Q: What does PBE+D3(BJ) give for ReTi$_{2}$WS$_{8}$ (P$\bar{6}$m2, hexagonal)?
A: The unit cell volume (Z = 1) is 211.8 Å³.